Crystal, Symmetry, Method, Result
AuAlSe2, C2/m, PBEsol+D3(BJ), cell volume V (8 atoms) 175.6 Å³; volume per atom 21.96 Å³
hexagonal RbHgCO3F, P-6m2, r2SCAN meta-GGA, unit cell volume (Z = 1) 107.7 Å³
monoclinic ordered Al0.875Ga0.125Te0.375Se0.375S0.25, Pm, r²SCAN+D3(BJ), volume of the conventional unit cell 421.0 Å³; number of atoms in the cell 16
trigonal In2Te, P-3m1, r²SCAN+rVV10, cell volume V (Z = 1) 90.42 Å³; volume per atom 30.14 Å³
FeSi-type RhSn, -, DFT (PBEsol), unit cell volume 135.0 Å³; number of atoms in the cell 8
Rb2Te, P63/mmc, r²SCAN+rVV10, unit cell volume (6 atoms) 249.2 Å³
orthorhombic MnCrS2, Pmmn, r2SCAN meta-GGA, conventional cell volume (Z = 2) 133.7 Å³
hexagonal RbBi2, P63/mmc, DFT (PBE), conventional cell volume (Z = 4) 458.9 Å³
monoclinic NaLa2InTe4, P2/m, DFT (PBEsol), cell volume 277.1 Å³; number of formula units Z 1
tetragonal Fe4PtMn4, I4/mmm, DFT (PBEsol), volume of the conventional unit cell (Z = 2) 197.7 Å³
orthorhombic ordered ScHf0.5Zr0.5Co2In, Amm2, MACE-MPA-0 (machine-learned potential), unit cell volume (20 atoms) 338.4 Å³; volume per atom 16.92 Å³
monoclinic SnGeSi2O8, Pm, DFT (PBE), volume of the conventional unit cell 115.7 Å³; number of formula units Z 1
rhombohedral Lu3MoO6, R-3, DFT (PBEsol), unit cell volume (hexagonal axes) 792.7 Å³; number of formula units Z 6
trigonal ordered MoS0.5Te1.5, P3m1, rev-vdW-DF2, volume of the unit cell (6 atoms) 139.3 Å³
tetragonal CaAgAsO4, I-4, MACE-MPA-0 (machine-learned potential), volume of the conventional unit cell 266.1 Å³; number of formula units Z 2
rhombohedral KNaO6At2, R3, PET-MAD-S 1.6 (machine-learned potential), volume of the conventional unit cell (hexagonal axes) 496.9 Å³; number of formula units Z 3
Mg2Cd3Te5, I-4m2, MACE-MPA-0 (machine-learned potential), unit cell volume 719.4 Å³; number of formula units Z 2
rhombohedral SnPTe3, R-3, HSE06+D3, "unit-cell volume (hexagonal axes, Z = 6) 918.6 Å³"
orthorhombic SrAuGa, Imm2, r2SCAN meta-GGA, unit-cell volume 285.8 Å³; number of atoms in the cell 12; volume per atom 23.82 Å³
cubic spinel zinc germanate, -, r²SCAN+D3(BJ)-ATM, unit-cell volume 574.3 Å³; number of atoms in the cell 56
trigonal phosphorus triiodide, P-31m, r²SCAN+rVV10, cell volume V 282.2 Å³; number of atoms in the cell 8; volume per atom 35.27 Å³
rhombohedral SrLa3SbSe4, R3, r2SCAN meta-GGA, unit cell volume (hexagonal axes) 2390 Å³; number of formula units Z 9
monoclinic Mn2Se3, P21/m, DFT (PBEsol), cell volume 176.7 Å³; number of atoms in the cell 10; volume per atom 17.67 Å³
trigonal Ga2AlP2As, P3m1, GFN1-xTB (tight binding), unit-cell volume (6 atoms) 134.4 Å³
tetragonal Ta4AlGe, I422, DFT (PBEsol), cell volume (Z = 2) 199.2 Å³
Ru2BeGe, Fm-3m, r²SCAN+rVV10, unit-cell volume 193.1 Å³; number of atoms in the cell 16; volume per atom 12.07 Å³
Zr5TiSn2, I4/mmm, HSE12s, cell volume 345.0 Å³; number of atoms in the cell 16; volume per atom 21.56 Å³
IF, Cmcm, HSE06+D3, cell volume V 257.7 Å³; number of atoms in the cell 8
strontianite (SrCO3), Pnma, DFT (PBEsol), unit-cell volume 255.5 Å³; number of atoms in the cell 20
trigonal RbBaVF6, P3m1, r²SCAN+U, cell volume (Z = 1) 133.6 Å³; volume per atom 14.84 Å³
tetragonal La5LuIn2N2, I4/mmm, r2SCAN meta-GGA, unit cell volume 520.5 Å³; number of atoms in the cell 20
Sr2Ca2Sb2Se, I4/mmm, SevenNet-0 (machine-learned potential), volume of the unit cell (Z = 2) 489.3 Å³